DFT results

Formula; Symmetry; Case; Method; Remark; Work function φ [eV]
(100)-oriented orthorhombic CaMg4Ag surface; Pmma, #51; Mg termination above Mg and Mg; DFT (r2SCAN); -; 3.6
(111)-oriented tetragonal Ni2AuAl surface; P4/mmm, #123; no spin; DFT (r2SCAN); -; 4.7
(041)-oriented orthorhombic NbTe5 surface; Cmcm, #63; -; r2SCAN+rVV10; -; 4.4
(110)-oriented tetragonal Ta2MnRu surface; P4/mmm, #123; 4.3 Å film; DFT (r2SCAN); doubtful; 4.4
Mg4Pt2PdAu; R-3m; (10-10) surface, 6.5 Å film; DFT-PBEsol; -; 4.0
U2Co2In; P4/mbm; (110) surface, ending in U over Co; DFT (r2SCAN); -; 3.1
(10-10)-oriented hexagonal LuScVFe3 surface; P63mc, #186; -; DFT (r2SCAN); -; 3.1
(311)-oriented cubic ScRu2Al surface; Fm-3m, #225; -; DFT (r2SCAN); -; 3.6